Computed values

We ran r2SCAN on Ba2 Ge1 In4 Zn3 (P4̄m2) and found that its bare intraband plasma frequency ħω_p is 3.88 eV, its minimum Drude plasma frequency over polarization directions is 2.26 eV, its position of the lowest plasmon resonance is 10.73 eV, its localized surface plasmon resonance quality factor −ε1/ε2 at 633 nm is 0.22, its solar absorptance of an opaque sample is 38 % and its visible light transmittance of a 10 nm film is 24 %. We ran r2SCAN+rVV10 on Bi1 Mo1 S1 (C2/m) and found that its bare intraband plasma frequency ħω_p is 3.43 eV, its minimum Drude plasma frequency over polarization directions is 2.27 eV, its position of the lowest plasmon resonance is 19.48 eV, its solar absorptance of an opaque sample is 53 %, its visible light transmittance of a 10 nm film is 23 % and its hyperbolic window width is 0.17 eV. We ran r2SCAN on In1 Pt2 Sc4 (P6₃/mmc) and found that its bare intraband plasma frequency ħω_p is 2.50 eV, its minimum Drude plasma frequency over polarization directions is 2.19 eV, its position of the lowest plasmon resonance is 12.76 eV, its localized surface plasmon resonance quality factor −ε1/ε2 at 633 nm is 0.34, its solar absorptance of an opaque sample is 43 % and its visible light transmittance of a 10 nm film is 41 %. When La1 Rh1 Sn5 (P4/mmm) is calculated with r2SCAN, the bare intraband plasma frequency ħω_p is 4.21 eV, the minimum Drude plasma frequency over polarization directions is 3.70 eV, the position of the lowest plasmon resonance is 14.19 eV, the localized surface plasmon resonance quality factor −ε1/ε2 at 633 nm is 0.13, the solar absorptance of an opaque sample is 34 % and the visible light transmittance of a 10 nm film is 15 %. When Ag3 Cl6 Na1 (Cmmm) is calculated with r2SCAN+rVV10, the bare intraband plasma frequency ħω_p is 1.27 eV, the minimum Drude plasma frequency over polarization directions is 0.84 eV, the position of the lowest plasmon resonance is 1.58 eV, the transparency window width above the plasmon energy is 0.20 eV, the solar absorptance of an opaque sample is 73 % and the visible light transmittance of a 10 nm film is 78 %. We ran r2SCAN+rVV10 on La2 Se1 Sn1 (Cmcm) and found that its bare intraband plasma frequency ħω_p is 2.64 eV, its minimum Drude plasma frequency over polarization directions is 2.25 eV, its position of the lowest plasmon resonance is 11.74 eV, its solar absorptance of an opaque sample is 55 %, its visible light transmittance of a 10 nm film is 45 % and its hyperbolic window width is 0.00 eV. When PdF4 (Cmce) is calculated with r2SCAN+rVV10, the bare intraband plasma frequency ħω_p is 0.93 eV, the minimum Drude plasma frequency over polarization directions is 0.45 eV, the position of the lowest plasmon resonance is 4.03 eV, the onset of interband transitions is 0.32 eV, the transparency window width above the plasmon energy is 0.00 eV and the solar absorptance of an opaque sample is 80 %. When Ag1 Au4 Pt4 (I4/mmm) is calculated with r2SCAN, the bare intraband plasma frequency ħω_p is 6.16 eV, the minimum Drude plasma frequency over polarization directions is 5.79 eV, the localized surface plasmon resonance quality factor −ε1/ε2 at 633 nm is 0.58, the solar absorptance of an opaque sample is 31 %, the visible light transmittance of a 10 nm film is 25 % and the hyperbolic window width is 0.00 eV. When SrPdAl3 (I4mm) is calculated with r2SCAN, the bare intraband plasma frequency ħω_p is 5.54 eV, the position of the lowest plasmon resonance is 12.46 eV, the localized surface plasmon resonance quality factor −ε1/ε2 at 633 nm is 0.85, the solar absorptance of an opaque sample is 33 %, the visible light transmittance of a 10 nm film is 34 % and the hyperbolic window width is 0.00 eV. We ran r2SCAN on Cu1 In1 La1 Pd1 (R3m) and found that its bare intraband plasma frequency ħω_p is 4.80 eV, its minimum Drude plasma frequency over polarization directions is 2.97 eV, its position of the lowest plasmon resonance is 11.64 eV, its localized surface plasmon resonance quality factor −ε1/ε2 at 633 nm is 0.30, its solar absorptance of an opaque sample is 41 % and its visible light transmittance of a 10 nm film is 42 %. We ran r2SCAN on ScPt2Ge (P63/mmc) and found that its bare intraband plasma frequency ħω_p is 4.47 eV, its minimum Drude plasma frequency over polarization directions is 2.27 eV, its position of the lowest plasmon resonance is 14.14 eV, its solar absorptance of an opaque sample is 48 %, its visible light transmittance of a 10 nm film is 39 % and its hyperbolic window width is 0.12 eV. We ran r2SCAN on MoPd5Cu4 (P4/mmm) and found that its bare intraband plasma frequency ħω_p is 5.38 eV, its minimum Drude plasma frequency over polarization directions is 4.40 eV, its localized surface plasmon resonance quality factor −ε1/ε2 at 633 nm is 0.35, its solar absorptance of an opaque sample is 32 %, its visible light transmittance of a 10 nm film is 21 % and its hyperbolic window width is 0.00 eV. When Ga2 La1 Mg4 (Cmmm) is calculated with r2SCAN, the bare intraband plasma frequency ħω_p is 4.82 eV, the minimum Drude plasma frequency over polarization directions is 4.68 eV, the position of the lowest plasmon resonance is 12.37 eV, the localized surface plasmon resonance quality factor −ε1/ε2 at 633 nm is 0.27, the solar absorptance of an opaque sample is 35 % and the visible light transmittance of a 10 nm film is 19 %. We ran r2SCAN+rVV10 on Al1 La2 O1 Sr1 (P4/mmm) and found that its bare intraband plasma frequency ħω_p is 3.07 eV, its minimum Drude plasma frequency over polarization directions is 2.58 eV, its position of the lowest plasmon resonance is 11.91 eV, its localized surface plasmon resonance quality factor −ε1/ε2 at 633 nm is 0.35, its solar absorptance of an opaque sample is 44 % and its visible light transmittance of a 10 nm film is 32 %. When NiCu (P63/mmc) is calculated with r2SCAN, the bare intraband plasma frequency ħω_p is 5.56 eV, the minimum Drude plasma frequency over polarization directions is 4.85 eV, the position of the lowest plasmon resonance is 8.54 eV, the localized surface plasmon resonance quality factor −ε1/ε2 at 633 nm is 0.52, the solar absorptance of an opaque sample is 32 % and the visible light transmittance of a 10 nm film is 23 %. When La2 S1 Te1 (R3̄m) is calculated with r2SCAN+rVV10, the bare intraband plasma frequency ħω_p is 2.19 eV, the minimum Drude plasma frequency over polarization directions is 1.20 eV, the position of the lowest plasmon resonance is 11.09 eV, the localized surface plasmon resonance quality factor −ε1/ε2 at 633 nm is 0.40, the solar absorptance of an opaque sample is 51 % and the visible light transmittance of a 10 nm film is 74 %.